Calculated properties

Calculations on lanthanum scandate (P-6m2) with DFT (LDA) yield a unit cell volume of 89.76 Å³ and a number of atoms in the cell of 5.

With DFT (LDA), we obtain for CuRhTaZn (I-4m2) (remark: doubtful: it relaxed to a cell whose proportions differ from the given one's by over 8%) a unit cell volume (Z = 2) of 109.2 Å³.

With PET-OMat-S+D3(BJ) (machine-learned potential), we obtain for C<sub>10</sub>H<sub>4</sub>N<sub>2</sub>S<sub>2</sub> (P2<sub>1</sub>/c) a unit cell volume (Z = 2) of 434.1 Å³ and a volume per atom of 12.06 Å³.

Calculations on GeSn2 (I-4m2) with DFT-PBE yield a unit cell volume (12 atoms) of 387.1 Å³.

Calculations on RbZnSb (F-43m) with DFT-PBEsol yield a unit cell volume of 354.1 Å³, a number of formula units Z of 4 and a volume per atom of 29.50 Å³.

Calculations on Sc<sub>3</sub>Si<sub>3</sub>V<sub>2</sub> (P6<sub>3</sub>/mcm) with DFT-PBE yield a unit cell volume (Z = 2) of 262.1 Å³ and a volume per atom of 16.38 Å³.

With SevenNet-l3i5 (machine-learned potential), we obtain for In2Ga2AlP5 (Cm) a unit cell volume of 458.3 Å³ and a number of atoms in the cell of 20.

Calculations on Al<sub>6</sub>CoGa<sub>2</sub> (P-62m) with DFT-r2SCAN yield a unit cell volume (9 atoms) of 140.8 Å³.

With DFT-PBEsol, we obtain for Ag<sub>4</sub>Cd<sub>2</sub>GeS<sub>8</sub>Sn (Pm) a unit cell volume of 368.0 Å³ and a number of formula units Z of 1.

Calculations on AlFeSc<sub>2</sub>Si (C2/m) with DFT-r2SCAN yield a unit cell volume of 353.0 Å³, a number of atoms in the cell of 20 and a volume per atom of 17.65 Å³.

With PBEsol+D3(BJ), we obtain for C<sub>36</sub>H<sub>30</sub>N<sub>4</sub> (P-1) a unit cell volume of 637.9 Å³ and a number of formula units Z of 1.

With DFT-PBEsol, we obtain for AlBiO<sub>4</sub> (Cmmm) a unit cell volume of 135.0 Å³, a number of atoms in the cell of 12 and a volume per atom of 11.25 Å³.

With DFT-r2SCAN, we obtain for CNb<sub>3</sub>Ti<sub>2</sub> (P-1) a unit cell volume (Z = 12) of 1123 Å³.

Calculations on 2H-tantalum diselenide with HSE06+D3(BJ) yield a unit cell volume (6 atoms) of 124.1 Å³.

Calculations on W3Si2 (P4/mbm) with DFT-r2SCAN yield a unit cell volume of 142.8 Å³, a number of atoms in the cell of 10 and a volume per atom of 14.28 Å³.

With DFT-HSE06, we obtain for Sr2LaSbO6 (C2/m) a unit cell volume (Z = 2) of 302.1 Å³.

Calculations on Ti6CO2 (P-31m) with r2SCAN+rVV10 yield a unit cell volume of 110.6 Å³ and a number of formula units Z of 1.

Calculations on Au<sub>2</sub>Pb (Fm-3m) with SCAN yield a unit cell volume of 288.9 Å³ and a number of atoms in the cell of 12.

With DFT-r2SCAN, we obtain for BInNSb (P3m1) a unit cell volume (Z = 1) of 69.58 Å³.

Calculations on monoclinic hafnium oxide (P2<sub>1</sub>/c) with SevenNet-0 (machine-learned potential) yield a unit cell volume of 139.6 Å³, a number of formula units Z of 4 and a volume per atom of 11.63 Å³.

With WC, we obtain for Cd<sub>2</sub>HgS<sub>4</sub>Zn (Cm) a unit cell volume of 381.5 Å³ and a number of formula units Z of 2.

Calculations on AgNbS3 (P31) with DFT-r2SCAN yield a unit cell volume of 653.4 Å³, a number of formula units Z of 6 and a volume per atom of 21.78 Å³.

Calculations on BeNaSb (P4/nmm) with DFT-PBEsol yield a unit cell volume (6 atoms) of 126.1 Å³.

With SOGGA, we obtain for NbC (Amm2) a unit cell volume (4 atoms) of 44.99 Å³.

With DFT-HSE06, we obtain for CuIn<sub>2</sub>PS<sub>2</sub> (Cm) a unit cell volume of 276.1 Å³ and a number of atoms in the cell of 12.

With DFT-r2SCAN, we obtain for AlTa3O9 (Pmc21) a unit cell volume of 307.6 Å³ and a number of atoms in the cell of 26.

Calculations on TiMoN2 (P-6m2) with optB88-vdW yield a unit cell volume of 46.38 Å³ and a number of formula units Z of 1.

With DFT (LDA), we obtain for calcium selenide (Fm-3m) a unit cell volume (Z = 4) of 195.4 Å³.

Calculations on CsO<sub>6</sub>Ru<sub>2</sub> (Fd-3m) with MACE-MPA-0 (machine-learned potential) yield a unit cell volume (Z = 8) of 1096 Å³.

With revTPSS, we obtain for AlNb (Cmmm) a unit cell volume of 66.08 Å³ and a number of atoms in the cell of 4.

Calculations on CrN<sub>4</sub>RuV<sub>2</sub> (P3m1) with DFT-r2SCAN yield a unit cell volume of 69.70 Å³ and a number of formula units Z of 1.

With DFT-r2SCAN, we obtain for GaSiO2 (P1) a unit cell volume of 1245 Å³ and a number of formula units Z of 20.